| crystal | observed | functional | remark | result |
|---|---|---|---|---|
| cubic TiC(100)/tetragonal InGaAs2(100) [zincblende (110)] interface, fit 3 | - | r²SCAN+rVV10 | this method failed a lab check: work of separation | interface separation energy 0.835 J/m^2 |
| cubic TaN(100)/monoclinic Sc2Si2O7(010) interface | - | r²SCAN+rVV10 | this method failed a lab check: work of separation | interface separation energy 2.07 J/m^2 |
| rhombohedral ScBO3(10-14)/TiO2(100) (P4_2/mnm) interface | - | r²SCAN+rVV10 | - | interface separation energy 0.979 J/m^2; minimum interfacial distance 1.98 Å; interface dipole potential -0.0443 eV |
| I-43d Sc4C3(110) on Fm-3m PbSe(110) | - | r²SCAN+rVV10 | - | interface separation energy 2.07 J/m^2; minimum interfacial distance 2.29 Å; interface dipole potential -1.62 eV |
| ferroelectric orthorhombic HfO2(100)/orthorhombic CaMnO3(010) interface | - | r²SCAN+rVV10 | - | interface separation energy 2.70 J/m^2; minimum interfacial distance 1.87 Å; interface dipole potential -1.04 eV |
| P-3m1 BaMg2P2(10-11) on P-4m2 CdZnTe2(100) [zincblende (110)] | - | r²SCAN+rVV10 | - | interface separation energy 0.575 J/m^2; minimum interfacial distance 2.69 Å; interface dipole potential -1.84 eV |
| tetragonal Ni3P(110)/rhombohedral SrSn2As2(0001) interface | - | r²SCAN+rVV10 | - | interface separation energy 1.23 J/m^2; minimum interfacial distance 2.47 Å; contact potential difference (CPD) 1.10 eV |
| tetragonal BaHI(001)/rock-salt MgO(100) interface | - | r²SCAN+rVV10 | - | interface separation energy 0.24 J/m^2; minimum interfacial distance 3.46 Å; interface dipole potential 0.06 eV |
| monoclinic PbTi3O7(001)/trigonal TiS2(0001) interface | - | r²SCAN+rVV10 | - | interface separation energy 0.301 J/m^2; minimum interfacial distance 2.74 Å; interface dipole potential 0.0251 eV |
| I4/mmm La2O2Te(101) on P63/mmc MoTe2(0001) | - | r²SCAN+rVV10 | - | interface separation energy 0.406 J/m^2; minimum interfacial distance 3.41 Å; interface dipole potential -1.35 eV |
| hexagonal Hf3Al3C5(0001)/ε-GaSe(0001) interface, fit 2 | - | r²SCAN+rVV10 | this method failed a lab check: work of separation | interface separation energy 1.02 J/m^2 |
| Au(111) on Al2O3(100) (β-gallia structure) | Au on Al2O3: work of adhesion = 0.265 J/m² (liquid metal, sessile drop) | r²SCAN+rVV10 | this method failed a lab check: a work of adhesion's change between two substrates | work of interfacial separation per unit area 0.53 J/m^2; adhesion work (no more than twice the surface energy of the metal) 0.53 J/m^2; Young's contact angle 125 ° |
| orthorhombic CaAg(010)/cubic ZrO2(111) interface | - | r²SCAN+rVV10 | this method failed a lab check: work of separation | interface separation energy 0.87 J/m^2 |
| orthorhombic SrSn(001)/cubic KCl(100) interface | - | r²SCAN+rVV10 | this method failed a lab check: work of separation | interface separation energy 0.293 J/m^2 |
| fluorite-type PrH2(110)/cubic TiN(100) interface | - | r²SCAN+rVV10 | - | interface separation energy 0.975 J/m^2; minimum interfacial distance 2.16 Å; contact potential difference (CPD) -0.941 eV |
| Sn(100) on LaOBr(001) (matlockite structure) | - | r²SCAN+rVV10 | this method failed a lab check: a work of adhesion's change between two substrates | work of interfacial separation per unit area 0.29 J/m^2; adhesion work (no more than twice the surface energy of the metal) 0.29 J/m^2; Young's contact angle 121 ° |
| C2/m NbAs2(001) on Pnma LaYO3(100) | - | r²SCAN+rVV10 | this method failed a lab check: work of separation | interface separation energy 1.69 J/m^2 |
| rhombohedral As(0001)/tetragonal ScVO4(101) interface | - | r²SCAN+rVV10 | this method failed a lab check: work of separation | interface separation energy 0.41 J/m^2 |
| hexagonal Re(0001)/cubic LaS(100) interface | - | r²SCAN+rVV10 | - | interface separation energy 2.15 J/m^2; minimum interfacial distance 2.56 Å; contact potential difference (CPD) 2.87 eV |
| rhombohedral Bi2Se3(0001)/orthorhombic SiS2(100) interface | - | r²SCAN+rVV10 | - | interface separation energy 0.14 J/m^2; minimum interfacial distance 3.57 Å; interface dipole potential 0.08 eV |
| rhombohedral Ga2O3(01-12)/tetragonal BaWO4(101) interface | - | r²SCAN+rVV10 | - | interface separation energy 0.82 J/m^2; minimum interfacial distance 2.00 Å; interface dipole potential 2.49 eV |